Calculated properties

ZrNi3Ge2 (C2/m, monoclinic); r²SCAN; proportion of the positive part of the thermal expansion coefficient α at 300 K cancelled by phonons with Grüneisen parameter γ < 0, from the r2SCAN functional: 1 %; αV/3 at 300 K (r2SCAN, full QHA): 11.0 ×10⁻⁶ K⁻¹